DFT results

r²SCAN run on ZrVO₄F (C2/m, No. 12) finished: cell volume = 378.2 Å³, number of formula units Z = 4
optB86b-vdW run on CeOsSi₃ (I4mm, No. 107) finished: cell volume = 176.1 Å³, number of formula units Z = 2